DFT results

formula; symmetry; case; theory; remark; result
4H-SiC; P63mc; B on Si's site next to Ga on Si's site; HSE; -; "E_bind (Fermi level at the valence band maximum, energy cost of separating the pair) 0.47 eV; E_bind (Fermi level in the middle of the gap, energy cost of separating the pair) -0.45 eV; E_bind (Fermi level at the conduction band minimum, energy cost of separating the pair) -0.45 eV; E_bind (neutral pair from neutral constituents, energy cost of separating the pair) 0.47 eV"
layered double perovskite La2CuSnO6; -; -; r²SCAN; -; "electron effective mass for density of states calculations 3.3 mₑ; Nc at 300 K 1.5e+20 cm^-3; ΔE to next CB (same spin) 0.90 eV; effective hole mass 3.5 mₑ; hole DOS effective mass 3.6 mₑ; NV (300 K) 1.7e+20 cm^-3"
CuAlSSe; Cc, no. 9; Sn replacing Al, on 1 of 10 sublattice sites; rVV10; doubtful: the moment doesn't fit the electron count, so bands are partly filled on this k-mesh; "cell spin magnetic moment 0.876 Bohr magnetons; largest local magnetic moment (spin contribution) 0.137 Bohr magnetons"
AcRuIrSi2; I-4m2, no. 119; -; r²SCAN; -; volume per atom 18.9 Å³ per atom
Ca2Zn7Ga; P-4m2; -; HSE; -; formation energy per atom -0.22 eV per atom
LiTbSe2; R-3m, no. 166; (0001)-oriented surface, terminated by a half-occupied layer of Li, with Se beneath, from the bulk band edges; HSE; 4f levels left out; CBM depth below vacuum 2.62 eV
β-germanium diselenide; -; (001)-oriented surface, terminated by 3 Se, with 2 Se beneath; r²SCAN+rVV10; -; γ_surf 0.11 J/m^2
magnesium metastannate; P21/m, no. 11; -1.6% uniaxial deformation along [010]; r²SCAN; without LO-TO splitting; highest optical phonon frequency at Γ 728 cm-1